DFT results

MgMn3Ni4Sb4 [P-43m] was studied in DFT (r2SCAN), where its volume of the unit cell (Z = 1) equals 208.2 Å³ and its volume per atom equals 17.35 Å³.
Within DFT (r2SCAN), Zr3V2Ge3 [P63/mcm] is found to have a unit cell volume (16 atoms) of 279.7 Å³.
Within WC, TaWN2 [P-3m1] is found to have a unit-cell volume of 124.2 Å³ and a number of atoms in the cell of 12.
KFeCl3 [C2/m] was studied in DFT (PBEsol), where its unit cell volume (Z = 4) equals 529.6 Å³.
Within r2SCAN+U, Cr4O11 [C2/m] is found to have a volume of the conventional unit cell of 453.0 Å³ and a number of atoms in the cell of 30.
Within r2SCAN+rVV10, NbMoO5Br [P21] is found to have a volume of the conventional unit cell (Z = 2) of 266.6 Å³.
CaMg2Ga4 [I4/mmm] was studied in PET-MAD-S 1.6 (machine-learned potential), where its volume of the conventional unit cell (14 atoms) equals 279.9 Å³ and its volume per atom equals 19.99 Å³.
Li2CdSnS4 [I-42m] was studied in DFT (PBEsol), where its volume of the conventional unit cell (Z = 2) equals 355.6 Å³.
gahnite (zinc aluminate) was studied in rigid-ion Morse (force field), where its cell volume equals 522.1 Å³ and its number of atoms in the cell equals 56.
CuAlI4 [I-4] was studied in r2SCAN+rVV10, where its conventional cell volume (12 atoms) equals 424.1 Å³.
Ba2BiNbO6 [P4/mmm] was studied in MACE-MPA-0 (machine-learned potential), where its cell volume (Z = 1) equals 163.8 Å³.
Within DFT (r2SCAN), Sr7Mo4O19 [C2/m] is found to have a unit cell volume (Z = 2) of 789.0 Å³ and a volume per atom of 13.15 Å³.